Calculated properties

WN/ZnTe (001) was studied in DFT (r2SCAN), where its interface energy E_int equals 0.30 J/m2.
D019 Co3Ti was studied in DFT (r2SCAN), where its N(EF) equals 1.06 per eV per atom.